DFT results

vdW-DF3-opt2 run on Cu4AgCa (#216) finished: unit cell volume = 356.3 Å³, number of formula units Z = 4, volume per atom = 14.85 Å³